Simulation summary

Compound	Symmetry	Functional	Result
ScVAsSe2	P1, #1	r²SCAN+rVV10	conventional cell volume (Z = 15) 1576 Å³
2H-MoS2	-	r²SCAN+D4	conventional cell volume 109.0 Å³; number of atoms in the cell 6
CsTaI6 (cesium tantalum iodide)	P-31c, #163	r²SCAN+rVV10	conventional cell volume (Z = 2) 789.3 Å³
elpasolite K2LiInF6	-	DFT-r2SCAN	conventional cell volume 551.4 Å³; number of atoms in the cell 40; volume per atom 13.79 Å³
Ca2CuO4 (calcium copper oxide)	I4/mmm, #139	MACE-MPA-0 (machine-learned potential)	conventional cell volume 170.6 Å³; number of atoms in the cell 14; volume per atom 12.18 Å³
W4Nb3	R3m	DFT-PBEsol	conventional cell volume (hexagonal axes) 343.1 Å³; number of formula units Z 3
Zr2SiGe	Pmmm, #47	MACE-MPA-0 (machine-learned potential)	conventional cell volume 74.97 Å³; number of atoms in the cell 4
(C2HN3Cl2)(Cl2)	P-1, #2	r²SCAN+D3	conventional cell volume 346.6 Å³; number of atoms in the cell 20
intermetallic TcPd2	Immm, #71	DFT-r2SCAN	conventional cell volume (Z = 2) 87.48 Å³; volume per atom 14.58 Å³
Be11C4N2	Amm2, #38	DFT-r2SCAN	conventional cell volume 239.7 Å³; number of atoms in the cell 34
In2AlGaS4 (indium aluminum gallium sulfide)	C2, #5	MACE-MPA-0 (machine-learned potential)	conventional cell volume 427.3 Å³; number of formula units Z 2
intermetallic MgCu6Zn6	P6/mmm, #191	PET-MAD-S 1.6 (machine-learned potential)	conventional cell volume (13 atoms) 175.6 Å³
TlInGe2Cl8	P-1, #2	r²SCAN+rVV10	conventional cell volume 326.3 Å³; number of formula units Z 1
rock-salt ScN	-	DFT-r2SCAN	conventional cell volume 91.62 Å³; number of formula units Z 4; volume per atom 11.45 Å³
Pd2NiGe4 (palladium nickel germanide)	R-3m, #166	r²SCAN+rVV10	conventional cell volume (hexagonal axes, Z = 3) 340.5 Å³; volume per atom 16.21 Å³
intermetallic ScPt5In2	I4/mmm, #139	PET-OMAD-S (machine-learned potential)	conventional cell volume (Z = 2) 261.9 Å³
Ba2Fe2O5	P4/mmm	r²SCAN+U	conventional cell volume (9 atoms) 129.1 Å³; volume per atom 14.34 Å³
intermetallic ZrAg5	P4/mmm, #123	PET-MAD-S 1.6 (machine-learned potential)	conventional cell volume (6 atoms) 110.0 Å³
In2S3 (indium sulfide)	Cm, #8	PET-MAD-S 1.6+D3(BJ) (machine-learned potential)	conventional cell volume 226.9 Å³; number of atoms in the cell 10
PdSn2	Fm-3m	DFT-r2SCAN	conventional cell volume (Z = 4) 272.2 Å³
Na3TeF	Pm-3m, #221	DFT-HSE06	conventional cell volume (Z = 1) 103.0 Å³
intermetallic TiRuAl2	F-43m, #216	vdW-DF-cx	conventional cell volume 230.4 Å³; number of atoms in the cell 16; volume per atom 14.40 Å³
Pd2SnSi (palladium tin silicide)	Pmn21, #31	rev-vdW-DF2	conventional cell volume (8 atoms) 141.7 Å³; volume per atom 17.71 Å³
BaSnSSe	Pmm2, #25	DFT-r2SCAN	conventional cell volume 127.9 Å³; number of formula units Z 1
PtPdNi2Si3Ge	Pm	DFT-PBEsol	conventional cell volume 108.6 Å³; number of formula units Z 1
MgCd3O4	P-4m2	DFT (LDA)	conventional cell volume 114.9 Å³; number of atoms in the cell 8
BaGdO3	R-3c	DFT-r2SCAN	conventional cell volume (hexagonal axes, Z = 6) 501.9 Å³; volume per atom 16.73 Å³
intermetallic Zr3CoNi2Al3	P-62m, #189	DFT-PBEsol	conventional cell volume 139.5 Å³; number of formula units Z 1
PbZn4S5	I4/mmm	PET-OMat-S (machine-learned potential)	conventional cell volume 383.1 Å³; number of formula units Z 2
Mn3Rh2Se8 (manganese rhodium selenide)	C2/m, #12	DFT-r2SCAN	conventional cell volume (Z = 2) 565.8 Å³
intermetallic VReFe4	F-43m, #216	MACE-MPA-0 (machine-learned potential)	conventional cell volume 287.9 Å³; number of formula units Z 4; volume per atom 12.00 Å³
SiC	I212121	DFT-PBEsol	conventional cell volume (16 atoms) 173.6 Å³